Calculated properties

When LaBi3O4Br4 (space group C2/m) is calculated with r2SCAN+rVV10, the conventional cell volume is 1013 Å³, the number of atoms in the cell is 48 and the volume per atom is 21.11 Å³. When the strontium lanthanum silver selenide SrLaAgSe3 (space group No. 12) is calculated with HSE, the conventional cell volume is 676.3 Å³, the number of atoms in the cell is 24 and the volume per atom is 28.18 Å³. We ran r2SCAN+rVV10 on CuH2C10O4F12 (space group No. 2) and found that its conventional cell volume is 323.4 Å³ and its number of formula units Z is 1. We ran r2SCAN+D4 on Zr2Se3 (space group R-3m) and found that its conventional cell volume (hexagonal axes) is 356.8 Å³ and its number of atoms in the cell is 15. We ran r2SCAN+U on the tungsten molybdenum oxide WMoO6 (space group No. 2) and found that its conventional cell volume (16 atoms) is 215.5 Å³ and its volume per atom is 13.47 Å³. We ran TM on LuOs2Al2B (space group P4/mmm) and found that its conventional cell volume (Z = 1) is 92.53 Å³. When chromium selenide bromide (CrSeBr) (space group No. 109) is calculated with r²SCAN, the conventional cell volume (24 atoms) is 565.9 Å³ and the volume per atom is 23.58 Å³. We ran r2SCAN+SOC on Cs2BaSn2Te4 (space group C2/m) and found that its conventional cell volume (Z = 2) is 776.5 Å³. When the praseodymium iron ruthenium silicide PrFeRu3Si4 (space group No. 139) is calculated with r²SCAN, the conventional cell volume (Z = 4) is 528.1 Å³. We ran r²SCAN on Ca4ZnCuO6 (space group C2/m) and found that its conventional cell volume is 302.7 Å³ and its number of atoms in the cell is 24. We ran PBE0 on LaGaSe2 (space group Cm) and found that its conventional cell volume (16 atoms) is 396.1 Å³ and its volume per atom is 24.75 Å³. When Ag2GeHgSSe2Te (space group No. 1) is calculated with GGA-PBEsol, the conventional cell volume (8 atoms) is 208.6 Å³.